Calculated properties

We ran r2SCAN on Hf3Si2 on a Si(111) substrate, with Ga segregation and found that its interface energy is 1.00 J/m².

When LaRh3 on a 6H-SiC(000-1) substrate is calculated with r2SCAN, the interface energy is 0.40 J/m².

When ErAs on an AlAs(001) substrate is calculated with r2SCAN, the interface energy is 1.00 J/m².

When Tb on a SiGe(110) substrate is calculated with r2SCAN, the interface energy is -2.44 J/m².

We ran r2SCAN on Tl on SiGe(001) and found that its interface energy is 0.770 J/m².

When Tl on a GaSb(001) substrate is calculated with r2SCAN, the interface energy is 0.467 J/m².

When LaPt5 on a SiGe(110) substrate is calculated with r2SCAN, the interface energy is -0.23 J/m².

We ran r2SCAN on W on BP(110) and found that its interface energy is 2.24 J/m².

We ran r2SCAN on Cd on Ga2AsSb(001) and found that its interface energy is 0.47 J/m².

We ran r2SCAN on Ca5Sb3 on a SiGe(110) substrate and found that its interface energy is 0.49 J/m².

We ran r2SCAN on ScNiGa2 on a GaAs(110) substrate and found that its interface energy is 0.24 J/m².

When La2Sb on a ZnO(10-10) substrate is calculated with r2SCAN, the interface energy is -3.02 J/m².

When Zn on an InGaAs2(110) substrate is calculated with r2SCAN, the interface energy is 0.64 J/m².

We ran r2SCAN on Mg2Cu on CdS(10-10) and found that its interface energy is -0.82 J/m².

When AgZn on a Ga2AsSb(110) substrate is calculated with r2SCAN, the interface energy is 0.48 J/m².

We ran r2SCAN on Zr2Rh on an AlN(000-1) substrate and found that its interface energy is 1.47 J/m².